Within HSE06 hybrid DFT, Sr3Mn2CmO8 (Amm2) is found to have a sizes of the largest moments within atomic spheres (Cm) of 6.47 μB and a sizes of the largest moments within atomic spheres (Mn) of 3.08 μB. Within HSE06 hybrid DFT, SrCoTeO6 (C2) is found to have a sizes of the largest moments within atomic spheres (Co) of 0.94 μB. Within HSE06 hybrid DFT, Cs2MnV2O6Cl2 (Cmm2) is found to have a sizes of the largest moments within atomic spheres (Mn) of 4.08 μB. Cu3B2P2O9(HPO4)(OH)2 (Cc) was studied in HSE06 hybrid DFT, where its sizes of the largest moments within atomic spheres (Cu) equals 0.81 μB. Within HSE06 hybrid DFT, PbMnI4 (C2/m) is found to have a sizes of the largest moments within atomic spheres (Mn) of 4.64 μB. Within HSE06 hybrid DFT, Na3Ni2GaO6 (C2/m) is found to have a sizes of the largest moments within atomic spheres (Ni) of 0.91 μB and a sizes of the largest moments within atomic spheres (O) of 0.11 μB. Within HSE06 hybrid DFT, NiGa2MoO6 (C2/c) is found to have a sizes of the largest moments within atomic spheres (Ni) of 1.71 μB and a sizes of the largest moments within atomic spheres (Mo) of 1.09 μB. Within HSE06 hybrid DFT, AgCuCr2O4 (P-6m2) is found to have a sizes of the largest moments within atomic spheres (Cr) of 2.47 μB. Within HSE06 hybrid DFT, Ba8La4Cu12O27 (C2/m) is found to have a sizes of the largest moments within atomic spheres (Cu) of 0.68 μB. Li2NbBr6 (R-3) was studied in HSE06 hybrid DFT, where its sizes of the largest moments within atomic spheres (Nb) equals 0.70 μB. Within HSE06 hybrid DFT, VO(SO4) (P-1) is found to have a sizes of the largest moments within atomic spheres (V) of 1.10 μB and a sizes of the largest moments within atomic spheres (O) of 0.28 μB. Cr2O(PO4)2 (Pnma) was studied in HSE06 hybrid DFT, where its sizes of the largest moments within atomic spheres (Cr) equals 1.96 μB and its sizes of the largest moments within atomic spheres (O) equals 0.14 μB.